Ag12Ir11SbS24 (P-3m1, No. 164); r2SCANh; formation energy -0.41 eV/atom
BaCaZn4 (Immm, No. 71); DFT (r2SCAN); colour CIELAB (L*) 87; colour CIELAB (a*) -4; colour CIELAB (b*) 11; colour CIELAB (C*) 11